| crystal | symmetry | system | theory | EB measured from E_VBM [eV] |
|---|---|---|---|---|
| orthorhombic LaGaO3 | Pnma | La 3d5/2 core level | hybrid DFT (HSE06) | 827.24 |